DFT results

Task: estimate the r2SCAN+U result for monoclinic Ca2MnGeO6 [P2_1/c].
Answer: energy above hull 50 meV/atom and density 4.87 g/cm³

Q: What does r2SCAN meta-GGA give for triclinic K4ZrO4 [P-1]?
A: The energy above hull is 0.0 meV/atom, the cohesive energy is 4.52 eV/atom and the density is 2.81 g/cm³.

Q: What does r2SCAN meta-GGA give for orthorhombic TiW [Cmmm]?
A: The energy above hull is 68 meV/atom, the cohesive energy is 6.31 eV/atom and the density is 12.02 g/cm³.

Task: estimate the r2SCAN+rVV10 result for TlNpSe2Cl [P21/m].
Answer: energy above hull 64 meV/atom, cohesive energy 4.22 eV/atom, density 6.78 g/cm³ and formation energy with spin-orbit coupling -1.385 eV/atom

Q: What does r2SCAN+rVV10 give for C17H14ClN3O4 [C2/c]?
A: The energy above hull is 438 meV/atom, the cohesive energy is 4.94 eV/atom and the density is 1.59 g/cm³.

Task: estimate the r2SCAN meta-GGA result for monoclinic CaPd2F6 [C2/c].
Answer: energy above hull 107 meV/atom, cohesive energy 3.98 eV/atom and density 4.44 g/cm³

Task: estimate the r2SCAN meta-GGA result for monoclinic SrAc2PtO6 [P2_1/c].
Answer: energy above hull 4 meV/atom, cohesive energy 5.83 eV/atom, density 9.02 g/cm³ and formation energy with spin-orbit coupling -2.685 eV/atom

Experiment gives Ba3(PO4)2 (R-3m) a density of 5.25 g/cm³.
Q: What does r2SCAN meta-GGA give for rhombohedral tribarium phosphate [R-3m]?
A: The energy above hull is 0.0 meV/atom, the cohesive energy is 5.89 eV/atom and the density is 5.22 g/cm³.

In the lab, ErMnO3 (P63cm) shows a density of 7.2 g/cm³ (hexagonal, pycnometry).
Q: What does r2SCAN+U give for h-erbium manganite (remark: 4f levels left out)?
A: The energy above hull is 0.0 meV/atom, the density is 7.39 g/cm³ and the net moment without 4f moments is 1.33 μB per formula unit.

Task: estimate the r2SCAN meta-GGA result for rhombohedral K2Ir(IO3)6 [R-3].
Answer: energy above hull 0.0 meV/atom, cohesive energy 3.11 eV/atom, density 5.27 g/cm³ and formation energy with spin-orbit coupling -0.599 eV/atom

In experiments on CeBr3 (hexagonal, P63/m), the density is 5.18 g/cm³ (298 K).
Task: estimate the r2SCAN+rVV10 result for orthorhombic cerium tribromide [Cmcm].
Answer: energy above hull 8 meV/atom, cohesive energy 4.37 eV/atom and density 5.24 g/cm³

Q: What does r2SCAN+U give for PbFeF5 [C2/c]?
A: The energy above hull is 35 meV/atom, the density is 5.32 g/cm³ and the formation energy with spin-orbit coupling is -2.536 eV/atom.

Q: What does r2SCAN+rVV10 give for tetragonal BaSrAu [I4mm]?
A: The energy above hull is 26 meV/atom, the cohesive energy is 3.18 eV/atom, the density is 6.19 g/cm³ and the formation energy with spin-orbit coupling is -0.518 eV/atom.

Task: estimate the r2SCAN+rVV10 result for CsBaAsSe4 [P21/m].
Answer: energy above hull 0.0 meV/atom, cohesive energy 3.58 eV/atom and density 4.66 g/cm³

Task: estimate the r2SCAN meta-GGA result for trigonal TbTmAg2O4 [P-3m1] (remark: 4f levels left out).
Answer: energy above hull 7 meV/atom and density 7.78 g/cm³

Q: What does r2SCAN+rVV10 give for monoclinic Ba3O2Br [P2_1/m]?
A: The energy above hull is 47 meV/atom, the cohesive energy is 4.82 eV/atom and the density is 4.35 g/cm³.

Experiment gives CoPS (pyrite-type derivative) a density of 5.08 g/cm³ (298 K, tetragonal, X-ray density).
Q: What does r2SCAN meta-GGA give for orthorhombic cobalt phosphosulphide [Pbca]?
A: The energy above hull is 0.0 meV/atom, the cohesive energy is 4.30 eV/atom and the density is 5.07 g/cm³.

Task: estimate the r2SCAN+U result for monoclinic Na4CaFe4(PO4)6 [C2].
Answer: energy above hull 0.0 meV/atom and density 3.42 g/cm³

Task: estimate the r2SCAN+rVV10 result for Rb2AgVSe4 [Fddd].
Answer: energy above hull 0.0 meV/atom, cohesive energy 3.58 eV/atom and density 4.45 g/cm³

Task: estimate the r2SCAN+rVV10 result for monoclinic Hg2PCl2 [C2/m].
Answer: energy above hull 0.0 meV/atom, cohesive energy 2.16 eV/atom, density 7.09 g/cm³ and formation energy with spin-orbit coupling -0.629 eV/atom

Task: estimate the r2SCAN+rVV10 result for monoclinic C12H8Cl2FeN4 [P2_1/c].
Answer: energy above hull 283 meV/atom, cohesive energy 5.16 eV/atom and density 1.81 g/cm³

Task: estimate the r2SCAN+rVV10 result for LiTlIn2I4 [P2/m].
Answer: energy above hull 71 meV/atom, cohesive energy 2.60 eV/atom, density 5.19 g/cm³ and formation energy with spin-orbit coupling -0.680 eV/atom

Q: What does r2SCAN meta-GGA give for orthorhombic GaPaV2O8 [Cmmm]?
A: The energy above hull is 105 meV/atom, the cohesive energy is 6.21 eV/atom, the density is 6.57 g/cm³ and the formation energy with spin-orbit coupling is -2.781 eV/atom.

Task: estimate the r2SCAN meta-GGA result for orthorhombic CsLiThO3 [Cmcm].
Answer: energy above hull 10 meV/atom, cohesive energy 5.67 eV/atom, density 6.24 g/cm³ and formation energy with spin-orbit coupling -2.883 eV/atom

When La2TiO5 (Pnma) is measured, the density is 5500 kg/m³.
Q: What does r2SCAN meta-GGA give for orthorhombic La2TiO5?
A: The energy above hull is 0.0 meV/atom, the cohesive energy is 7.02 eV/atom and the density is 5.44 g/cm³.

Task: estimate the r2SCAN+rVV10 result for trigonal RbKPuBr6 [P-31c].
Answer: energy above hull 49 meV/atom, cohesive energy 3.37 eV/atom, density 3.93 g/cm³ and formation energy with spin-orbit coupling -1.783 eV/atom

Q: What does r2SCAN+rVV10 give for PoAt2Br6 [C2/c]?
A: The energy above hull is 39 meV/atom, the density is 5.21 g/cm³ and the formation energy with spin-orbit coupling is -0.297 eV/atom.

Q: What does r2SCAN meta-GGA give for KGaCr2O8 [P-3]?
A: The energy above hull is 6 meV/atom, the cohesive energy is 4.74 eV/atom and the density is 3.33 g/cm³.

Q: What does r2SCAN+U+rVV10 give for rhombohedral K3Na3MnI8 [R-3m]?
A: The energy above hull is 24 meV/atom, the density is 3.59 g/cm³ and the formation energy with spin-orbit coupling is -1.397 eV/atom.

Q: What does r2SCAN+U give for ScNpO4 [Cmmm]?
A: The energy above hull is 48 meV/atom and the density is 7.19 g/cm³.

Task: estimate the r2SCAN+rVV10 result for orthorhombic DyErSe2Br2 [Pmm2] (remark: 4f levels left out).
Answer: energy above hull 1 meV/atom and density 5.96 g/cm³

Q: What does r2SCAN meta-GGA give for trigonal KLuCr2O8 [P-3m1]?
A: The energy above hull is 0.0 meV/atom, the cohesive energy is 5.29 eV/atom and the density is 3.63 g/cm³.